Within PBEsol+DMFT, CaNi₃ZnAl (P2/m, no. 10) is found to have a γel of 9.216 mJ/(mol K²).
Within r²SCAN, Cs₂K₂RuO₄ (C2/m, no. 12) is found to have an entropy of lattice vibrations at 50 K of 45.0 J/(mol K), an entropy of lattice vibrations at 100 K of 117.0 J/(mol K), an entropy of lattice vibrations at 200 K of 224.1 J/(mol K), an entropy of lattice vibrations at 298 K of 298.8 J/(mol K), an entropy of lattice vibrations at 600 K of 443.7 J/(mol K) and an entropy of lattice vibrations at 1000 K of 556.2 J/(mol K).
Within r²SCAN, TaVCr4 (F-43m) is found to have an energy above the ground-state hull of 205 meV atom⁻¹, a cohesive energy Ec of 4.28 eV atom⁻¹, a total DOS at the Fermi energy of 1.02 per eV per atom, an unrenormalised electronic heat capacity coefficient of 14.34 mJ/(mol K²), a mass per unit volume of 9.36 g cm⁻³ and a formation energy with SOC of 0.151 eV atom⁻¹.
LuSi₂NbO₈ (I-4m2, no. 119) was studied in r²SCAN, where its wavenumber of the lowest-lying optical phonon at the Brillouin zone centre (negative if imaginary) equals 124.7 cm⁻¹, its direction-averaged CLTE at 300 K equals 2.944 ×10⁻⁶ K⁻¹, its heat-capacity-weighted average of the mode Grüneisen parameters at 300 K equals 0.759, its heat capacity Cp at 300 K equals 200.3 J/(mol K) and its entropy at 298.15 K equals 175.4 J/(mol K).
Ba4OBr6 (P63mc) was studied in r2SCAN+rVV10, where its heat capacity Cv at 50 K equals 151 J/(mol K), its heat capacity Cv at 100 K equals 221 J/(mol K), its heat capacity Cv at 200 K equals 256 J/(mol K), its heat capacity Cv at 298 K equals 266 J/(mol K), its heat capacity Cv at 600 K equals 272 J/(mol K) and its heat capacity Cv at 1000 K equals 274 J/(mol K).
MgCrPd₁₄ (P4/mmm, no. 123) was studied in r²SCAN, where its energy above the ground-state hull equals 11 meV atom⁻¹, its cohesive energy Ec equals 4.08 eV atom⁻¹, its total DOS at the Fermi energy equals 1.30 per eV per atom, its unrenormalised electronic heat capacity coefficient equals 49.1 mJ/(mol K²) and its mass per unit volume equals 10.9 g cm⁻³.
SrRu₂Ga₃ (Cmcm, no. 63) was studied in r²SCAN, where its energy above the ground-state hull equals 0.0 meV atom⁻¹, its cohesive energy Ec equals 4.24 eV atom⁻¹, its total DOS at the Fermi energy equals 0.52 per eV per atom, its unrenormalised electronic heat capacity coefficient equals 7.44 mJ/(mol K²) and its mass per unit volume equals 7.33 g cm⁻³.
CoIn₂ (Fddd, no. 70) was studied in PBEsol+DMFT, where its γel equals 8.787 mJ/(mol K²).